DFT results

1. amorphous W58B37Ta5: DFT-r2SCAN (remark: a learned potential made the glass) density 15.8 g/cm³
2. glassy Nb17.6Si12.8O69.6: r2SCAN+rVV10 (remark: a learned potential made the glass) density 3.370 g/cm³, Young's modulus 59.618 GPa, mean coordination of the cations 4.806, mean bond length 1.827 Å, formation energy -2.868 eV/atom
3. W2RuCuAl8 (space group P312): DFT-r2SCAN density 7.069 g/cm³, mean distance to the nearest neighbour 2.694 Å, lattice constant a 4.821 Å, lattice constant c 8.733 Å, mean distance from the Ru site to its 12 nearest neighbours 2.744 Å
4. glassy Al/La-doped HfO2 (15 cation % Al and 6 cation % La): r2SCAN+rVV10 (remark: a learned potential made the glass) density 8.52 g/cm³
5. Sc2Au2SnSi (space group R3m): DFT-r2SCAN density 8.31 g/cm³, energy above competing phases 54 meV/atom, cohesive energy 4.58 eV/atom
6. glassy Si26.4Mg17.6O27.5N28.6: r2SCAN+rVV10 (remark: a learned potential made the glass) density 2.926 g/cm³, Young's modulus 158.593 GPa, mean coordination of the cations 4.272, mean bond length 1.870 Å, formation energy -2.006 eV/atom
7. glassy germanium-tellurium-selenium (15 at.% Ge, 40 at.% Te and 45 at.% Se): r2SCAN+rVV10 (remark: a learned potential made the glass) density 4.90 g/cm³
8. KBa5BiZn3Ge5O21 (space group P2_1): DFT-r2SCAN density 5.09 g/cm³, energy above competing phases 39 meV/atom, cohesive energy 4.86 eV/atom